Computed values

Zr$_2$N$_2$Te (P-3m1, No. 164) | DFT-HSE06 | net magnetic moment per formula unit: 0.00 μB
PdPbSn (F-43m, No. 216) | DFT-r2SCAN | total spin moment: 0.00 μB/formula unit
lead orthovanadate (Pb$_3$V$_2$O$_8$) (C2, No. 5) | DFT-HSE06 | net moment: 0.00 μB per formula unit
lithium tetrafluoroborate (LiBF$_4$) (I-4, No. 82) | r²SCAN0 | net magnetic moment: 0.00 μB per formula unit